DFT results

tetragonal Zn<sub>4</sub>AgPt<sub>3</sub>Ba<sub>2</sub> [P-4m2, #115] | r2SCAN meta-GGA | mean Bader atomic volume of barium: 24.6 Å³ | mean Bader atomic volume of platinum: 27.1 Å³ | mean Bader atomic volume of silver: 21.0 Å³ | mean Bader atomic volume of zinc: 15.0 Å³
trigonal Rh<sub>12</sub>Ca<sub>2</sub>Si<sub>7</sub> [P-3, #147] | r2SCAN meta-GGA | mean Bader atomic volume of calcium: 12.3 Å³ | mean Bader atomic volume of rhodium: 17.5 Å³ | mean Bader atomic volume of silicon: 11.0 Å³